- NaLa2TaS3O3 in Pc, monoclinic: AM05 (remark: doubtful: it includes the strain energy of another functional's geometry) energy of mixing from NaLa2TaO6 and NaLa2TaS6 in the P21/c structure 32.65 meV/atom